Task: estimate the DFT-r2SCAN result for a random substitutional alloy of V$_3$Si$_{0.5}$Ga$_{0.5}$ in Pm$\bar{3}$n.
Answer: mixing enthalpy ΔH$_{mix}$ 5.7 meV per atom, interaction parameter Ω 0.092 eV per shared site, spin magnetisation per atom 0.00 μB per atom, density 6.32 g/cm^3 and volume expansion relative to Vegard's rule -0.9 %

Task: estimate the DFT-r2SCAN result for a random substitutional alloy of Ba$_2$Y$_{0.75}$Tm$_{0.25}$RuO$_6$ in Fm$\bar{3}$m.
Answer: mixing enthalpy ΔH$_{mix}$ 0.2 meV per atom, interaction parameter Ω 0.010 eV per shared site, net spin magnetic moment excluding 4f moments 0.00 μB per atom, density 6.66 g/cm^3 and volume expansion relative to Vegard's rule -0.1 %

Q: What does r2SCAN+rVV10 give for a random substitutional alloy of In$_3$TeSe$_3$ in R$\bar{3}$m?
A: The mixing enthalpy ΔH$_{mix}$ is 10.0 meV per atom, the interaction parameter Ω is 0.093 eV per shared site, the density is 6.27 g/cm^3 and the volume expansion relative to Vegard's rule is 1.0 %.

Task: estimate the DFT-r2SCAN result for a random substitutional alloy of Lu$_{0.125}$Bi$_{0.875}$VO$_4$ in I4$_1$/amd.
Answer: mixing enthalpy ΔH$_{mix}$ 2.8 meV per atom, interaction parameter Ω 0.155 eV per shared site, density 6.27 g/cm^3 and volume expansion relative to Vegard's rule 0.0 %

Task: estimate the DFT-r2SCAN result for a random alloy of Gd0.333Y2.667GaO6 in Cmc21.
Answer: mixing enthalpy ΔH$_{mix}$ 0.6 meV per atom, interaction parameter Ω 0.019 eV per shared site, density 5.67 g/cm^3 and volume expansion relative to Vegard's rule 0.0 %

Task: estimate the DFT-r2SCAN result for a random substitutional alloy of TiNi$_{0.5}$Cu$_{0.5}$Si in Pnma.
Answer: mixing enthalpy ΔH$_{mix}$ 8.6 meV per atom, interaction parameter Ω 0.103 eV per shared site, density 5.71 g/cm^3 and volume expansion relative to Vegard's rule 0.1 %

Task: estimate the DFT-r2SCAN result for a random substitutional alloy of Mo$_{1.5}$Cr$_{1.5}$Ge in Pm$\bar{3}$n.
Answer: mixing enthalpy ΔH$_{mix}$ 41.2 meV per atom, interaction parameter Ω 0.220 eV per shared site, spin magnetisation per atom 0.00 μB per atom, density 8.75 g/cm^3 and volume expansion relative to Vegard's rule 0.8 %

Q: What does r2SCAN+rVV10 give for a random substitutional alloy of Bi$_{1.25}$Cr$_{0.75}$Te$_3$ in R$\bar{3}$m?
A: The mixing enthalpy ΔH$_{mix}$ is 17.3 meV per atom, the interaction parameter Ω is 0.184 eV per shared site, the spin magnetisation per atom is 0.45 μB per atom, the density is 7.15 g/cm^3 and the volume expansion relative to Vegard's rule is 1.9 %.

Task: estimate the r2SCAN+U result for a random substitutional alloy of GdTi$_{0.625}$Ga$_{0.375}$O$_3$ in Pnma.
Answer: mixing enthalpy ΔH$_{mix}$ 4.2 meV per atom, interaction parameter Ω 0.090 eV per shared site, spin magnetisation per atom 1.28 μB per atom, density 7.46 g/cm^3 and volume expansion relative to Vegard's rule 0.2 %

Q: What does r2SCAN+rVV10 give for a random substitutional alloy of Cd$_{0.939}$Pb$_{0.061}$Te in F$\bar{4}$3m?
A: The mixing enthalpy ΔH$_{mix}$ is 7.2 meV per atom, the interaction parameter Ω is 0.254 eV per shared site, the density is 5.82 g/cm^3 and the volume expansion relative to Vegard's rule is -0.8 %.

Q: What does r2SCAN+U give for a random substitutional alloy of BaMo$_{0.7}$Sn$_{0.3}$(PO$_4$)$_2$ in P$\bar{1}$?
A: The mixing enthalpy ΔH$_{mix}$ is 0.4 meV per atom, the interaction parameter Ω is 0.021 eV per shared site, the density is 4.19 g/cm^3 and the volume expansion relative to Vegard's rule is 0.0 %.

Task: estimate the DFT-r2SCAN result for a random alloy of Ga0.208Al1.792O3 in C2/m.
Answer: mixing enthalpy ΔH$_{mix}$ 2.7 meV per atom, interaction parameter Ω 0.072 eV per shared site, density 3.88 g/cm^3 and volume expansion relative to Vegard's rule 0.0 %